First-principles data

Formula & Symmetry & Case & Method & Remark & Result \\
\hline
Nb6MnSn & Pm-3 & - & r²SCAN & - & interband ε2 (0.5 eV) 95; interband ε2 (0.75 eV) 79; interband ε2 (1 eV) 69; interband ε2 (1.25 eV) 54; interband ε2 (1.5 eV) 42; interband ε2 (2 eV) 28 \\
I-42d CdSnP2(110) on I-42d AgInS2(110) & - & - & r²SCAN+rVV10 with HSE06 band edges & not checked against measurements & valence offset (film less substrate) 0.52 eV; conduction offset (film less substrate) 0.26 eV \\
CaNi2Al3 & P6/mmm & - & r²SCAN & - & field gradient Vzz (Ca) 2.57 ×10²¹ V/m²; field gradient's asymmetry (Ca) 0.00; quadrupole coupling size (Ca) 2.53 MHz; highest NQR line (Ca) 0.542 MHz; field gradient Vzz (Ni) 2.18 ×10²¹ V/m²; field gradient's asymmetry (Ni) 0.00 \\
Ba$_3$Tm$_2$O$_5$Cl$_2$ & I4/mmm, no. 139 & - & r²SCAN & - & field gradient Vzz (Cl) 1.29 ×10²¹ V/m²; field gradient's asymmetry (Cl) 0.00; quadrupole coupling size (Cl) 2.56 MHz; highest NQR line (Cl) 1.28 MHz \\
Tl$_2$Ce$_2$PaS$_6$ & C2/m, no. 12 & - & r²SCAN+rVV10 & - & mean Bader charge (Tl) 0.62 e; mean Bader charge (Ce) 1.87 e; mean Bader charge (Pa) 2.23 e; mean Bader charge (S) -1.20 e \\
(C$_4$H$_6$O$_4$)(CH$_4$ON$_2$) & C2/c, no. 15 & - & r²SCAN+rVV10 & - & shear modulus 8 GPa; Young's modulus 22 GPa \\
Sc$_2$Pt$_2$CuZn & Ibam, no. 72 & - & r²SCAN & - & width of hyperbolic range 0.00 eV; mean interband ε2 from 800 to 2500 nm 36 \\
Ba2ZnN2 & I4/mmm & N on Zn's site, in the growth that favours it most & r²SCAN with HSE06 band edges & further charges may be stable & formation energy with Fermi level at valence band top (charge +1) 0.63 eV \\
GeS & P4/nmm & (100) surface, ending in GeS over GeS & r²SCAN+rVV10 & - & tensile surface stress averaged over directions 1.5 N/m \\
AgGaGeS4 & I-4 & interstitial H & r²SCAN with HSE06 band edges & - & zero phonon line (hole capture at charge -1) 1.66 eV; relaxation energy (hole capture at charge -1) 0.54 eV; mean phonon energy (hole capture at charge -1) 36 meV; lower bound on the Huang Rhys factor (hole capture at charge -1) 15.0; classical barrier to nonradiative capture (hole capture at charge -1) 0.59 eV; emission peak if radiative (hole capture at charge -1) 1.12 eV \\
ZrNbSnC & P$\bar{3}$m1, no. 164 & - & r²SCAN & - & states at the Fermi level per eV per atom of its element (Zr 4d) 0.44; states at the Fermi level per eV per atom of its element (Nb 4d) 0.61; states at the Fermi level per eV per atom of its element (Sn 5s) 0.031; states at the Fermi level per eV per atom of its element (Sn 5p) 0.21; states at the Fermi level per eV per atom of its element (C 2p) 0.077 \\
C$_{12}$H$_8$Ag$_2$N$_4$ & C2/c, no. 15 & - & HSE & - & calculated least direct gap 3.45 eV; calculated band gap with spin-orbit coupling 3.30 eV \\
ScMnNiP2 & I-4m2 & - & r²SCAN with spin–orbit coupling & - & orbital moments (spins along c, Ni) 0.011 μB; orbital moments (spins along a, Ni) 0.003 μB \\
CsNaHfTe3 & Cmcm & - & r²SCAN & - & magnetic moment 0.00 μB/atom \\
non-crystalline 71ZnO-29HfO$_2$ (mol%) & - & - & r²SCAN with HSE06's shift & a learned potential made the glass & refractive index at 633 nm 2.015 \\
Tl$_3$AgS$_2$ & C2/m, no. 12 & - & HSE & - & calculated least direct gap 1.62 eV; calculated band gap with spin-orbit coupling 1.12 eV; calculated least direct gap with spin-orbit coupling 1.51 eV \\
RaSrBiAsO$_6$ & R3, no. 146 & - & PET-MAD-S 1.6 (machine-learned potential) & - & lowest optical phonon at the zone centre (negative if imaginary) 55.07 cm⁻¹ \\
orthorhombic AlGaN$_2$(010) [wurtzite (10-10)] with a fcc Ag(100) overlayer, coincidence cell 2 & - & - & r²SCAN+rVV10 with HSE06 band edges & this method failed a lab check: a barrier's change between two metals on one substrate & electron barrier 2.31 eV; hole barrier 2.08 eV \\
Sc$_5$Zr$_3$ & Pmm2, no. 25 & - & r²SCAN & - & states at the Fermi level 0.94 per eV per atom \\
SrBe(PO$_4$)F & Cc, no. 9 & - & r²SCAN+rVV10 & - & volume 11.3 Å³/atom \\
CrCuAl$_2$ & P4/mmm, no. 123 & - & r²SCAN & - & absorption of a small sphere in water (400 to 700 nm) 12 μm²/μm³; absorption of a small sphere in water (700 to 1350 nm) 4.5 μm²/μm³ \\
Mg$_2$In$_4$Bi$_3$ & P$\bar{1}$, no. 2 & - & r²SCAN+rVV10 & - & shear modulus 9.9 GPa; Young's modulus 27.3 GPa; Poisson ratio 0.38; density 7.54 g/cm³; hydrostatic bulk modulus 36.5 GPa; universal anisotropy index 2.1 \\
CuBS2 & P21 & electrons & r²SCAN with spin–orbit coupling & The undoped crystal's own electrons and holes change the coefficient by 10 μV/K or more up to 10¹⁸ per cm³ at 900 K, and the second set's often at heavier doping and lower temperature too. Those values hang on the gap, and on giving electrons and holes the same relaxation time. r2SCAN usually makes a gap too narrow. HSE06 gives these bands a gap of 1.96 eV & Seebeck coefficient at 600 K (doping 1e+18 per cm³) -684 μV/K; Seebeck coefficient at 600 K (doping 1e+19 per cm³) -486 μV/K; Seebeck coefficient at 600 K (doping 1e+20 per cm³) -290 μV/K; Seebeck coefficient at 600 K (doping 1e+21 per cm³) -111 μV/K \\
Fe$_3$Al$_2$Si & P$\bar{3}$m1, no. 164 & - & r²SCAN & - & states at the Fermi level 0.46 per eV per atom \\